Computed values

## monoclinic FeO in C2/c, #15
r²SCAN+U results
free path beyond which half of the heat is carried at 300 K by the Boltzmann equation in r2SCAN+U: 19.1 nm
share of the heat-carrying phonons' scattering that is by four-phonon collisions at 300 K by the Boltzmann equation in r2SCAN+U: 7.5 %

## Ca2CuSb2O8 in C2/m
r²SCAN+U results
free path beyond which half of the heat is carried at 300 K by the Boltzmann equation in r2SCAN+U: 41.4 nm
share of the heat-carrying phonons' scattering that is by four-phonon collisions at 300 K by the Boltzmann equation in r2SCAN+U: 3.0 %